Mg9Ca2Sr (R-3m); r²SCAN; partial DOS of Sr 4d states at EF per eV and Sr atom: 1.09; partial DOS of Ca 3d states at EF per eV and Ca atom: 0.88
Zr2GaTe4 (P2/m); r²SCAN+rVV10; wavelength of the reflectance dip: 500 nm; R at the reflectance dip: 27 %
Ga4AgCa5 (P4/mmm); r²SCAN; stiffness matrix element C11: 63.0 GPa; stiffness matrix element C12: 31.5 GPa; stiffness matrix element C13: 31.4 GPa; stiffness matrix element C33: 63.5 GPa; stiffness matrix element C44: 38.4 GPa; stiffness matrix element C66: 41.5 GPa
GaFe2 (P-62m); r²SCAN; net magnetization: 1.74 μ_B/atom
CuErSrS3 (Cmcm), valence-band holes; HSE; thermopower at room temperature for a doping level of 1e+18 cm⁻³: 558 μV K⁻¹; thermopower at room temperature for a doping level of 1e+19 cm⁻³: 361 μV K⁻¹; thermopower at room temperature for a doping level of 1e+20 cm⁻³: 176 μV K⁻¹; thermopower at room temperature for a doping level of 1e+21 cm⁻³: 60 μV K⁻¹
BaW2O6 (Cmcm); r²SCANh; E_form: -2.53 eV/atom
Ni9CrGe2 (P4/mmm); r²SCAN; bare plasma frequency ωpl: 2.17 eV; vF,rms: 1.76 ×10⁵ m/s; interconnect figure of merit ρλ: 21.2 ×10⁻¹⁶ Ω m²; minimum plasma frequency: 1.87 eV; ħω_p (max): 2.31 eV; resistivity–mean free path product along the best axis: 18.7 ×10⁻¹⁶ Ω m²
SnTaSc (P4/nmm); r²SCAN; tin 5p occupation number per atom: 3.2; band center ε_5p − EF of occupied Sn states: -2.85 eV
Ca2SCl2 (R-3m), two-dimensional (2D) nanosheet, layer count 3; r²SCAN+D3(BJ); cleavage energy: 0.20 J m-2
UCs2I2Br4 (I4/mmm); r²SCAN+U; cell volume per atom: 42.9 Å3/atom
NaSr3RuO6 (R-3c); r²SCAN; average frequency weighted by the Na partial VDOS: 234 1/cm; average frequency weighted by the Sr partial VDOS: 144 1/cm; average frequency weighted by the Ru partial VDOS: 263 1/cm; average frequency weighted by the O partial VDOS: 385 1/cm
Ga2ZnSiAs4 (I-42m); HSE; calculated bandgap: 1.61 eV
Li2NaSe9 (Imm2); rev-vdW-DF2 (remark: doubtful: it includes the strain energy of another functional's geometry); E_form: -0.39 eV/atom
CrNaF6 (P-1); r²SCAN+U; energy above the convex hull: 0.0 meV per atom; mass per unit volume: 2.88 g/cc
Lu2MgB6 (P6_3/mmc); HSE (remark: doubtful: it includes the strain energy of another functional's geometry); ΔE relative to the P6/mmm ordered structure (67% unlike pairs): 22.67 meV per atom
AgCrTi2 (P4/mmm); r²SCAN; σ_abs/V for a small spherical nanoparticle in water at λ = 400–700 nm: 13 μm²/μm³; σ_abs/V for a small spherical nanoparticle in water at λ = 700–1350 nm: 4.6 μm²/μm³